DFT results

[r2SCAN] monoclinic Li₃Ni₂O₅ (C2/m): magnetic moment = 0.0 μB per atom
[PBEsol] hexagonal VTaSi₂ (P6̄m2): calculated density = 6.226 g/cm³, average distance from each atom to its closest neighbor = 2.421 Å, a-axis length = 4.281 Å, cell parameter along the c axis = 4.841 Å, mean bond length between the Si site and its 5 nearest neighbours = 2.451 Å
[SevenNet-l3i5 (machine-learned potential)] cubic WSi (Pm3̄m): atomic volume = 14 A^3/atom
[r2SCAN] NaLaO2 (I41/amd): theoretical bandgap energy = 3.7 eV
[PBEsol] tetragonal GaAl₂As₂Sb (I4̄m2): bulk modulus = 64 GPa
[PET-OMAD-S (machine-learned potential)] fcc aluminum, at 5 GPa: bulk modulus = 105 GPa; vs experiment: Al (Fm-3m) at ambient pressure: bulk modulus = 70 GPa
[PET-OMAD-S (machine-learned potential)] tetragonal Zn₂SO (P4̄m2): atomic volume = 15 A^3/atom
[HSE06] ZnTe (F-43m), (110) surface, 10.9 Å film: E_vac − E_CBM = 3.3 eV; vs experiment: ZnTe (zincblende, F-43m): surface electron affinity = 3.53 eV (300 K)
[HSE06+D3] rhombohedral arsenic trioxide (R3c): theoretical bandgap energy = 4.6 eV; vs experiment: As4O6 (phase not stated): band gap = 4.0 eV (approximate value)
[r2SCAN+rVV10] monoclinic Sr₃As₁₁P₃ (P2₁): lowest zone-center optical phonon frequency = 29 cm⁻¹, highest Γ-point phonon frequency including LO–TO splitting = 360 cm⁻¹
[DD-RSH-CAM with spin-orbit coupling] orthorhombic Cs₂NaAlP₂ (Ibam): offset of the lowest direct gap above the band gap calculated with DD-RSH-CAM = 0.23 eV
[r2SCAN] Mn3Ni2Al (P4/mmm): E_f = -0.3 eV atom⁻¹
[PBEsol] hexagonal TaMoN₂ (P6̄m2): c13 = 221.4 GPa, c33 = 765.6 GPa, c44 = 158.5 GPa, direction-averaged Drude plasma frequency = 5.401 eV, basal-plane Drude plasma energy ħω_p = 5.272 eV, intraband plasma frequency ωp (E ∥ c) = 5.651 eV
[r2SCAN] monoclinic Ba₂SrNb₂O₈ (P2₁): atomic volume = 17 A^3/atom
[r2SCAN] EuAlGeH (P3m1): elongation of the Wulff shape = 1, flatness of the equilibrium crystal habit = 1.2, weighted surface energy of the Wulff shape = 1.05 J m-2, E_form (5 nm NP) = -0.490 eV atom⁻¹, degree of sphericity of the equilibrium crystal habit = 0.96, proportion of the equilibrium crystal habit covered by {0001} faces = 15 %
[r2SCAN+rVV10] monoclinic Zn₂Si₂O₃(BO₃)₂ (P2₁): calculated density = 3.08 g/cm³, energy relative to competing phases = 92 meV atom⁻¹, E_coh per atom = 5.90 eV atom⁻¹
[PBEsol] ZrCd2Al (Fm-3m): atomic volume = 20 A^3/atom
[PBEsol] tetragonal rhodium dioxide (P4₂/mnm) (remark: without LO-TO splitting): ω_max(Γ) = 738 cm⁻¹
[r2SCAN] tetragonal RbNa₂LuF₆ (P4₂): atomic volume = 15 A^3/atom
[PBEsol] CaF2-type PtGa₂, +3.38% shear strain between [110] and [001]: frequency of the lowest Γ-point optical mode (negative values denote imaginary frequencies) = 164.3 cm⁻¹, electron-phonon coupling constant λ = 0.669, 300 K electron mean free path = 7.651 nm
[rev-vdW-DF2] hexagonal lead bromide (P6₃mc), two-dimensional (2D) nanosheet, 2 layers: cleavage energy = 0.2 J m-2
[HSE06] CsPdSe2 (C2/m): theoretical bandgap energy = 1.7 eV
[r2SCAN] B-doped SiGe (5% Ge, [B] = 10^19.55 cm⁻³) grown at 575 °C (remark: in holes, at the solubility limit): log10 of the doping limit in cm⁻³ = 18.59
[r2SCAN] Pb2SnIF5 (Cm): calculated density = 6.92 g/cm³, E_coh per atom = 3.84 eV atom⁻¹